formula	symmetry	system	functional	remark	result
ordered WSe$_{0.5}$S$_{1.5}$	#6	hole carriers	HSE06 with spin–orbit coupling	-	maximum S²σ/τ at 300 K for abs(S) ≥ 100 μV/K 3.4 ×10¹⁰ W/(m K² s); maximum S²σ/τ at 600 K for abs(S) ≥ 100 μV/K 11 ×10¹⁰ W/(m K² s); maximum S²σ/τ at 900 K for abs(S) ≥ 100 μV/K 30 ×10¹⁰ W/(m K² s)
Ag$_{2}$CrO$_{4}$ (silver chromate)	#227	conduction electrons	HSE06 with spin–orbit coupling	-	peak relaxation-time-normalized power factor at 300 K 31 ×10¹⁰ W/(m K² s); peak relaxation-time-normalized power factor at 600 K 52 ×10¹⁰ W/(m K² s); peak relaxation-time-normalized power factor at 900 K 55 ×10¹⁰ W/(m K² s)
Ruddlesden–Popper Sr$_{3}$Ti$_{2}$O$_{7}$	#139	hole carriers	r2SCAN with spin–orbit coupling	-	peak relaxation-time-normalized power factor at 600 K 33 ×10¹⁰ W/(m K² s); peak relaxation-time-normalized power factor at 900 K 46 ×10¹⁰ W/(m K² s)
Cd$_{3}$BeTe$_{4}$	#121	conduction electrons	HSE06 with spin–orbit coupling	-	maximum S²σ/τ at 600 K for abs(S) ≥ 100 μV/K 3.8 ×10¹⁰ W/(m K² s); maximum S²σ/τ at 900 K for abs(S) ≥ 100 μV/K 8.9 ×10¹⁰ W/(m K² s)
La$_{2}$ReO$_{5}$	#87	hole carriers	r2SCAN with spin–orbit coupling	The undoped crystal's own electrons and holes change the coefficient by 10 μV/K or more up to 10¹⁹ per cm³ at 900 K, and the second set's often at heavier doping and lower temperature too. Those values hang on the gap, and on giving electrons and holes the same relaxation time. r2SCAN usually makes a gap too narrow. HSE06 gives these bands a gap of 1.98 eV	peak relaxation-time-normalized power factor at 300 K 14 ×10¹⁰ W/(m K² s); peak relaxation-time-normalized power factor at 600 K 17 ×10¹⁰ W/(m K² s); peak relaxation-time-normalized power factor at 900 K 18 ×10¹⁰ W/(m K² s)
DyAgTe$_{2}$	#113	conduction electrons	HSE06	-	peak relaxation-time-normalized power factor at 300 K 11 ×10¹⁰ W/(m K² s); peak relaxation-time-normalized power factor at 600 K 38 ×10¹⁰ W/(m K² s); peak relaxation-time-normalized power factor at 900 K 71 ×10¹⁰ W/(m K² s)
CsBrO3	R3m	electrons	HSE06 with spin–orbit coupling	-	maximum S²σ/τ at 300 K for abs(S) ≥ 100 μV/K 4.3 ×10¹⁰ W/(m K² s); maximum S²σ/τ at 600 K for abs(S) ≥ 100 μV/K 22 ×10¹⁰ W/(m K² s)
CsRb$_{2}$PdF$_{5}$	#127	conduction electrons	HSE06 with spin–orbit coupling	The electrons are so heavy that they may hop rather than move in bands, which the calculation assumes	peak relaxation-time-normalized power factor at 300 K 2.4 ×10¹⁰ W/(m K² s); peak relaxation-time-normalized power factor at 600 K 1.3 ×10¹⁰ W/(m K² s); peak relaxation-time-normalized power factor at 900 K 0.89 ×10¹⁰ W/(m K² s)
AgCNH$_{2}$S$_{2}$	#122	conduction electrons	r2SCAN with spin–orbit coupling	-	peak relaxation-time-normalized power factor at 300 K 6.8 ×10¹⁰ W/(m K² s); peak relaxation-time-normalized power factor at 600 K 16 ×10¹⁰ W/(m K² s); peak relaxation-time-normalized power factor at 900 K 21 ×10¹⁰ W/(m K² s)
ordered Hg$_{0.5}$Zn$_{0.5}$S	#31	hole carriers	HSE06 with spin–orbit coupling	-	peak relaxation-time-normalized power factor at 300 K 8.3 ×10¹⁰ W/(m K² s); peak relaxation-time-normalized power factor at 600 K 20 ×10¹⁰ W/(m K² s); peak relaxation-time-normalized power factor at 900 K 40 ×10¹⁰ W/(m K² s)
RhSbP	#14	hole carriers	r2SCAN with spin–orbit coupling	The undoped crystal's own electrons and holes change the coefficient by 10 μV/K or more up to 10¹⁸ per cm³ at 600 K and up to 10¹⁹ at 900 K, and the second set's often at heavier doping and lower temperature too. Those values hang on the gap, and on giving electrons and holes the same relaxation time. r2SCAN usually makes a gap too narrow. HSE06 gives these bands a gap of 0.71 eV	peak relaxation-time-normalized power factor at 300 K 19 ×10¹⁰ W/(m K² s); peak relaxation-time-normalized power factor at 600 K 52 ×10¹⁰ W/(m K² s); peak relaxation-time-normalized power factor at 900 K 82 ×10¹⁰ W/(m K² s)
C6H16N2O10Te2V2	P-1	holes	r2SCAN with spin–orbit coupling	-	peak relaxation-time-normalized power factor at 300 K 7.0 ×10¹⁰ W/(m K² s); peak relaxation-time-normalized power factor at 600 K 11 ×10¹⁰ W/(m K² s); peak relaxation-time-normalized power factor at 900 K 12 ×10¹⁰ W/(m K² s)
CaAl$_{2}$O(BO$_{3}$)$_{2}$	#167	conduction electrons	HSE06 with spin–orbit coupling	-	peak relaxation-time-normalized power factor at 300 K 3.1 ×10¹⁰ W/(m K² s); peak relaxation-time-normalized power factor at 600 K 8.1 ×10¹⁰ W/(m K² s); peak relaxation-time-normalized power factor at 900 K 14 ×10¹⁰ W/(m K² s)
Hf3Pt4Bi2Sb2	I-42m	electrons	r2SCAN with spin–orbit coupling	The undoped crystal's own electrons and holes change the coefficient by 10 μV/K or more up to 10¹⁸ per cm³ at 600 K and up to 10¹⁹ at 900 K, and the second set's often at heavier doping and lower temperature too. Those values hang on the gap, and on giving electrons and holes the same relaxation time. HSE06 gives these bands a gap of 0.71 eV	maximum S²σ/τ at 300 K for abs(S) ≥ 100 μV/K 3.2 ×10¹⁰ W/(m K² s); maximum S²σ/τ at 600 K for abs(S) ≥ 100 μV/K 8.6 ×10¹⁰ W/(m K² s); maximum S²σ/τ at 900 K for abs(S) ≥ 100 μV/K 23 ×10¹⁰ W/(m K² s)
AgAlTe$_{2}$ (silver aluminum telluride)	#122	conduction electrons	HSE06 with spin–orbit coupling	-	maximum S²σ/τ at 300 K for abs(S) ≥ 100 μV/K 1.5 ×10¹⁰ W/(m K² s); maximum S²σ/τ at 600 K for abs(S) ≥ 100 μV/K 4.0 ×10¹⁰ W/(m K² s)
Sr4Al6O12Te	I-43m	electrons	r2SCAN with spin–orbit coupling	-	peak relaxation-time-normalized power factor at 300 K 2.5 ×10¹⁰ W/(m K² s); peak relaxation-time-normalized power factor at 600 K 7.0 ×10¹⁰ W/(m K² s); peak relaxation-time-normalized power factor at 900 K 12 ×10¹⁰ W/(m K² s)
Sr$_{6}$Se$_{5}$S	#12	conduction electrons	r2SCAN with spin–orbit coupling	-	peak relaxation-time-normalized power factor at 300 K 10 ×10¹⁰ W/(m K² s); peak relaxation-time-normalized power factor at 600 K 28 ×10¹⁰ W/(m K² s); peak relaxation-time-normalized power factor at 900 K 48 ×10¹⁰ W/(m K² s)
Bi$_{2}$InS$_{4}$F	#12	conduction electrons	HSE06 with spin–orbit coupling	-	peak relaxation-time-normalized power factor at 300 K 7.5 ×10¹⁰ W/(m K² s); peak relaxation-time-normalized power factor at 600 K 18 ×10¹⁰ W/(m K² s); peak relaxation-time-normalized power factor at 900 K 32 ×10¹⁰ W/(m K² s)
BaPdF$_{4}$	#140	hole carriers	r2SCAN with spin–orbit coupling	The undoped crystal's own electrons and holes change the coefficient by 10 μV/K or more up to 10¹⁸ per cm³ at 900 K, and the second set's often at heavier doping and lower temperature too. Those values hang on the gap, and on giving electrons and holes the same relaxation time. r2SCAN usually makes a gap too narrow. HSE06 gives these bands a gap of 3.75 eV; The holes are so heavy that they may hop rather than move in bands, which the calculation assumes	peak relaxation-time-normalized power factor at 300 K 7.3 ×10¹⁰ W/(m K² s); peak relaxation-time-normalized power factor at 600 K 4.7 ×10¹⁰ W/(m K² s); peak relaxation-time-normalized power factor at 900 K 3.3 ×10¹⁰ W/(m K² s)
BaTe$_{3}$ (barium tritelluride)	#113	hole carriers	r2SCAN with spin–orbit coupling	The undoped crystal's own electrons and holes change the coefficient by 10 μV/K or more up to 10¹⁹ per cm³ at 900 K, and the second set's often at heavier doping and lower temperature too. Those values hang on the gap, and on giving electrons and holes the same relaxation time. r2SCAN usually makes a gap too narrow. HSE06 gives these bands a gap of 1.38 eV	peak relaxation-time-normalized power factor at 300 K 22 ×10¹⁰ W/(m K² s); peak relaxation-time-normalized power factor at 600 K 42 ×10¹⁰ W/(m K² s); peak relaxation-time-normalized power factor at 900 K 53 ×10¹⁰ W/(m K² s)
BaZnS$_{2}$	#62	conduction electrons	HSE06 with spin–orbit coupling	-	maximum S²σ/τ at 600 K for abs(S) ≥ 100 μV/K 8.9 ×10¹⁰ W/(m K² s); maximum S²σ/τ at 900 K for abs(S) ≥ 100 μV/K 20 ×10¹⁰ W/(m K² s)
rhombohedral tin(II) telluride	-	conduction electrons	r2SCAN with spin–orbit coupling	The undoped crystal's own electrons and holes change the coefficient by 10 μV/K or more up to 10¹⁸ per cm³ at 300 K, up to 10¹⁹ at 600 K and up to 10²⁰ at 900 K, and the second set's often at heavier doping and lower temperature too. Those values, of which some even have their sign reversed, hang on the gap, and on giving electrons and holes the same relaxation time. r2SCAN usually makes a gap too narrow. HSE06 gives these bands a gap of 0.23 eV	peak relaxation-time-normalized power factor at 300 K 40 ×10¹⁰ W/(m K² s); peak relaxation-time-normalized power factor at 600 K 150 ×10¹⁰ W/(m K² s); peak relaxation-time-normalized power factor at 900 K 300 ×10¹⁰ W/(m K² s)
PbTe (lead telluride)	#194	conduction electrons	HSE06 with spin–orbit coupling	-	peak relaxation-time-normalized power factor at 600 K 15 ×10¹⁰ W/(m K² s); peak relaxation-time-normalized power factor at 900 K 33 ×10¹⁰ W/(m K² s)
Ru$_{3}$Al$_{2}$Si$_{3}$	#2	conduction electrons	r2SCAN with spin–orbit coupling	The undoped crystal's own electrons and holes change the coefficient by 10 μV/K or more up to 10¹⁸ per cm³ at 300 K, up to 10²⁰ at 600 K and up to 10²⁰ at 900 K, and the second set's often at heavier doping and lower temperature too. Those values, of which some even have their sign reversed, hang on the gap, and on giving electrons and holes the same relaxation time. HSE06 gives these bands a gap of 0.60 eV	peak relaxation-time-normalized power factor at 300 K 11 ×10¹⁰ W/(m K² s); peak relaxation-time-normalized power factor at 600 K 21 ×10¹⁰ W/(m K² s); peak relaxation-time-normalized power factor at 900 K 25 ×10¹⁰ W/(m K² s)
Cu$_{2}$HgSiTe$_{2}$S$_{2}$	#5	conduction electrons	HSE06 with spin–orbit coupling	-	peak relaxation-time-normalized power factor at 300 K 4.5 ×10¹⁰ W/(m K² s); peak relaxation-time-normalized power factor at 600 K 15 ×10¹⁰ W/(m K² s); peak relaxation-time-normalized power factor at 900 K 30 ×10¹⁰ W/(m K² s)
Zn$_{2}$PdO$_{4}$	#74	conduction electrons	HSE06 with spin–orbit coupling	-	maximum S²σ/τ at 300 K for abs(S) ≥ 100 μV/K 11 ×10¹⁰ W/(m K² s)
alpha-tin tungstate	-	hole carriers	HSE06 with spin–orbit coupling	-	peak relaxation-time-normalized power factor at 300 K 16 ×10¹⁰ W/(m K² s); peak relaxation-time-normalized power factor at 600 K 32 ×10¹⁰ W/(m K² s); peak relaxation-time-normalized power factor at 900 K 41 ×10¹⁰ W/(m K² s)
HgZnSe2	Pmn21	holes	r2SCAN with spin–orbit coupling	The undoped crystal's own electrons and holes change the coefficient by 10 μV/K or more up to 10¹⁸ per cm³ at 600 K and up to 10¹⁹ at 900 K, and the second set's often at heavier doping and lower temperature too. Those values, of which some even have their sign reversed, hang on the gap, and on giving electrons and holes the same relaxation time. r2SCAN usually makes a gap too narrow. HSE06 gives these bands a gap of 0.81 eV	peak relaxation-time-normalized power factor at 300 K 4.1 ×10¹⁰ W/(m K² s); peak relaxation-time-normalized power factor at 600 K 11 ×10¹⁰ W/(m K² s); peak relaxation-time-normalized power factor at 900 K 22 ×10¹⁰ W/(m K² s)
Ge4TeSe3	Pmn21	electrons	r2SCAN with spin–orbit coupling	The undoped crystal's own electrons and holes change the coefficient by 10 μV/K or more up to 10¹⁸ per cm³ at 600 K and up to 10¹⁹ at 900 K, and the second set's often at heavier doping and lower temperature too. Those values, of which some even have their sign reversed, hang on the gap, and on giving electrons and holes the same relaxation time. r2SCAN usually makes a gap too narrow. HSE06 gives these bands a gap of 0.81 eV	peak relaxation-time-normalized power factor at 300 K 16 ×10¹⁰ W/(m K² s); peak relaxation-time-normalized power factor at 600 K 55 ×10¹⁰ W/(m K² s); peak relaxation-time-normalized power factor at 900 K 100 ×10¹⁰ W/(m K² s)
MoSb$_{2}$O$_{6}$	#2	conduction electrons	r2SCAN with spin–orbit coupling	-	peak relaxation-time-normalized power factor at 300 K 6.3 ×10¹⁰ W/(m K² s); peak relaxation-time-normalized power factor at 600 K 11 ×10¹⁰ W/(m K² s); peak relaxation-time-normalized power factor at 900 K 14 ×10¹⁰ W/(m K² s)
ZnSe	Fm-3m	electrons	r2SCAN with spin–orbit coupling	The undoped crystal's own electrons and holes change the coefficient by 10 μV/K or more up to 10²⁰ per cm³ at 300 K, up to 10²⁰ at 600 K and up to 10²¹ at 900 K, and the second set's often at heavier doping and lower temperature too. Those values, of which some even have their sign reversed, hang on the overlap, and on giving electrons and holes the same relaxation time. r2SCAN can close a real gap. HSE06 gives these bands no gap	peak relaxation-time-normalized power factor at 300 K 2.0 ×10¹⁰ W/(m K² s); peak relaxation-time-normalized power factor at 600 K 4.0 ×10¹⁰ W/(m K² s); peak relaxation-time-normalized power factor at 900 K 3.5 ×10¹⁰ W/(m K² s)
CsAu$_{3}$Se$_{2}$	#164	conduction electrons	r2SCAN with spin–orbit coupling	-	peak relaxation-time-normalized power factor at 300 K 15 ×10¹⁰ W/(m K² s); peak relaxation-time-normalized power factor at 600 K 44 ×10¹⁰ W/(m K² s); peak relaxation-time-normalized power factor at 900 K 69 ×10¹⁰ W/(m K² s)